At the r2SCAN meta-GGA level, orthorhombic Al1 O5 Sr2 Y1 (Pnma) shows a D_calc of 4.54 g/cm³, an energy relative to competing phases of 44 meV/atom and an E_coh of 6.17 eV/atom.
According to a learned potential, amorphous Si71Al29 oxynitride with 37% N has a mass density ρm of 2.742 g/cm³, a number of atoms per unit volume of 81.993 atoms/nm³ and a mean cation co-ordination number of 4.068.
At the r²SCAN+rVV10 level, non-crystalline Zn-Ga-Al-O (cation ratio Zn:Ga:Al = 54:29:17) (remark: a learned potential made the glass) shows a material density of 4.93 g/cm³.
According to r2SCAN meta-GGA, triclinic Ge1 Ir2 O5 (P-1) has a D_calc of 9.73 g/cm³, an energy relative to competing phases of 302 meV/atom and an E_coh of 4.95 eV/atom.